Calculated properties

Formula  Space group  Method  Remark  Result
Mn5Si3-type Zr5Si3  P63/mcm  DFT (r2SCAN)  -  net moment 0.00 μB/formula unit
tetragonal Ag<sub>3</sub>Co<sub>4</sub>Ti  I4/mmm, tetragonal  DFT (LDA)  another spin order may be lower  net magnetic moment 4.49 μB per formula unit
rhombohedral Al<sub>4</sub>CoPtRh<sub>2</sub>  R-3m, rhombohedral  DFT (LDA)  -  net moment 0.70 μB/formula unit
cubic F<sub>6</sub>RaSn  F-43m, cubic  DFT (r2SCAN)  -  net moment per formula unit 0.00 μB
Al4PtTb2Ge2  I4/mmm  DFT (r2SCAN)  4f moments left out  net moment per formula unit 0.00 μB
trigonal Ca<sub>2</sub>CoO<sub>3</sub>  P-3m1, trigonal  r²SCAN+rVV10  another spin order may be lower  total spin moment 3.0 μB per formula unit
tetragonal CoPt<sub>2</sub>Ti  P4/mmm, tetragonal  DFT (r2SCAN)  -  magnetic moment 0.00 μB/formula unit
rhombohedral FOTm  -  DFT (r2SCAN)  4f moments left out  net magnetic moment 0.00 μB per formula unit
HfTaB4  P6/mmm  DFT (r2SCAN)  -  total magnetic moment per formula unit 0.00 μB
LiCoMnO4  Imma  DFT (r2SCAN)  -  net magnetic moment 0.00 μB per formula unit
TaMnPt2  I4/mmm  BEEF-vdW  other calculations of this phase find no net moment  net magnetic moment 2.75 μB per formula unit
tetragonal O<sub>2</sub>RaSc<sub>2</sub>  I4/mmm, tetragonal  r²SCAN+rVV10  -  total spin moment 0.00 μB/formula unit